DFT results

r2SCAN+U, by a search for non-collinear orders gives MnFeGa₂Rh₄O₁₂ (Pmm2) a net moment μ_net with unconstrained spin directions of 0.00 μB per formula unit.